DFT results

## Sr16CoSc7W8O48 (P1, #1)
r2SCAN+U results
density: 6.44 g/cm³
energy above competing phases: 2 meV/atom

## PN2H (P2/c)
r2SCAN results
elastic constant (C44): 55.5 GPa
elastic constant (C55): 64.4 GPa
elastic constant (C66): 74.5 GPa
elastic constant (C15): 9.0 GPa
elastic constant (C25): -12.7 GPa
elastic constant (C35): 16.2 GPa

## TaNiRhCu (I-4m2, #119)
r2SCAN results
absorption of a small sphere in water (400 to 700 nm): 10 μm²/μm³
absorption of a small sphere in water (700 to 1350 nm): 3.9 μm²/μm³

## C10H16CoN2O4S4 (P21/c, #14)
r2SCAN+rVV10 results
electron mass (along a): 8.6 m_e

## MgHgS2 (P3m1, #156), negative charge carriers (e⁻)
HSE06+SOC results
Seebeck coefficient at 600 K (doping 1e+18 per cm³): -359 μV/K
Seebeck coefficient at 600 K (doping 1e+19 per cm³): -175 μV/K
Seebeck coefficient at 600 K (doping 1e+20 per cm³): -55 μV/K

## TiTa2Co9 (P4/mmm, #123), double counting: fixed, bands: r2scan, kelvin: 600
r2SCAN+DMFT at 600 K with a fixed double counting results
magnetic ions' share of the states at the poorer edge of the gap by DMFT, taken as 0 if there is no gap or a wide band sets it: 0.00 %

## CaLaCuSe3 (Cmcm, #63)
r2SCAN+rVV10 results
shear modulus: 22.7 GPa
Young's modulus: 59.2 GPa
Poisson ratio: 0.31
density: 5.34 g/cm³
hydrostatic bulk modulus: 50.4 GPa
universal anisotropy index: 1.7

## WPdSi2 (P4/mmm, #123)
PBEsol results
elastic Debye temperature: 270.6 K

## Sr3Ga2P4 (C2/c, #15), Li at the Sr position, 4e site at (0, 0.1, 0.25), most favorable growth conditions for the defect
r2SCAN with HSE06 band edges results
formation energy with Fermi level in mid gap: 0.50 eV

## V2W3Al (C2/m, #12)
r2SCAN results
remark: metallic, and in good metals electrons carry most of the heat
bulk over shear modulus: 2.52
longitudinal sound speed: 5.30 km/s
transverse sound speed: 2.70 km/s
mean sound speed: 3.03 km/s
Debye temperature: 366 K
minimum lattice thermal conductivity: 0.98 W/(m K)

## Cd3Zn2Te5 (I-4m2)
PET-OMAD-S (machine-learned potential) results
bulk modulus: 42 GPa

## CeMnSi2 (Cmcm)
r2SCAN results
states at the Fermi level: 0.70 per eV per atom

## CuMn3Cr8S16 (R3m, #160)
r2SCAN results
site moments (Cu): -0.17 μB

## ZrPt5Si (P4/mmm, #123)
r2SCAN results
shear modulus: 88.1 GPa
Young's modulus: 235 GPa
Poisson ratio: 0.33
density: 16.3 g/cm³
hydrostatic bulk modulus: 236 GPa
universal anisotropy index: 0.39

## BaTl2Se4 (Cccm, #66)
rev-vdW-DF2 results
mean electron effective mass: 0.33 electron masses

## SrAgMnTe3 (P21/m)
r2SCAN+rVV10 results
formation energy: -0.82 eV per atom

## film of Ni3Se2(10-11) (R32) on Ga2AsP(100) (P-4m2) [zincblende (110)]
r2SCAN+rVV10 results
remark: this method failed a lab check: work of separation
work of separation: 0.78 J/m²

## Fe7Ga (I4/mmm, #139)
r2SCAN results
net magnetic moment: 2.23 μB per atom

## vanadium digermanide (VGe2) (I4/mmm, #139)
r2SCAN, from the Fermi surface results
mean plasma frequency: 4.74 eV

## antimony sulfide bromide (SbSBr) (Pnma, #62), negative charge carriers (e⁻)
r2SCAN+SOC results
highest power factor over relaxation time (300 K): 14 ×10¹⁰ W/(m K² s)
highest power factor over relaxation time (600 K): 25 ×10¹⁰ W/(m K² s)
highest power factor over relaxation time (900 K): 33 ×10¹⁰ W/(m K² s)

## LaRhPtP2 (P4/nmm, #129)
r2SCAN results
electrons per atom (filled shells, Pt 5d): 8.7
band centre from the Fermi level (filled shells, Pt 5d): -4.72 eV
electrons per atom (filled shells, P 3p): 3.5
band centre from the Fermi level (filled shells, P 3p): -4.65 eV

## Ac3V2N6 (I4/mmm)
r2SCAN results
field gradient Vzz (V): 4.60 ×10²¹ V/m²
field gradient's asymmetry (V): 0.00
quadrupole coupling size (V): 5.78 MHz
highest NQR line (V): 1.24 MHz

## Ac3Cu2CoO9 (P-3m1, #164)
HSE06 results
calculated band gap: 0.45 eV

## HfNbMo2 (P4/mmm, #123)
r2SCAN results
mean Bader charge (Hf): 1.08 e
mean Bader charge (Nb): 0.53 e
mean Bader charge (Mo): -0.81 e